Computed values

Crystal & Space group & Functional & Remark & Result \\
\hline
Co1 Nb1 Ni3 Rh1 & No. 160 & DFT-PBEsol & not the ground state & volume of the unit cell (hexagonal axes, 18 atoms) 213.2 Å³; volume per atom 11.85 Å³ \\
Sn2Ge5Si & R3m & GFN1-xTB (tight binding) & - & volume of the conventional unit cell (hexagonal axes) 623.2 Å³; number of atoms in the cell 24 \\
Mg2 S3 Zn1 & No. 156 & DFT-PBE & - & unit cell volume (6 atoms) 132.5 Å³ \\
La1 Ni8 Sr3 & No. 160 & SevenNet-0 (machine-learned potential) & - & cell volume (hexagonal axes) 604.4 Å³; number of atoms in the cell 36 \\